Formula & Symmetry & System & Functional & Result \\
\hline
monoclinic TaICl₆ & No. 5 & - & rev-vdW-DF2 & formation energy -1.2 eV/atom \\
AlBN₂ & - & (112̄0)-oriented film, about 7 Å thick ({110} on the underlying cubic axes) & HSE03 & calculated smallest direct gap 3.223 eV \\
Sn3Se2Br2 & R-3m & - & r2SCAN+rVV10 & lowest optical vibration at Γ 8 cm⁻¹; highest vibration at Γ, with the longitudinal shift 169 cm⁻¹; mean frequency of the polar vibrations 8 cm⁻¹ \\
orthorhombic MgNiGe & No. 62 & - & DFT (r2SCAN) & density 5.76 g/cm³; energy above competing phases -29 meV/atom; cohesive energy 3.78 eV/atom; states at Fermi level 0.39 per eV per atom \\
rhombohedral W₃N₅H₃ & No. 160 & - & hybrid DFT (HSE06) & calculated band gap 0.0 eV \\
monoclinic LiMg₄GaO₆ & No. 12 & - & hybrid DFT (HSE06) & formation energy -2.5 eV/atom \\
hexagonal Mn₃Fe₂Si₃ & No. 193 & - & DFT (r2SCAN) & largest atomic moment 3.20 μB; magnetisation 1.54 T; size of the spin polarisation at Fermi level 21 %; lead of parallel spins over the best other order 18 meV per magnetic atom \\
tetragonal BaTiO₂F & No. 123 & - & DFT (PBE) & magnetic moment 0.0 μB/atom \\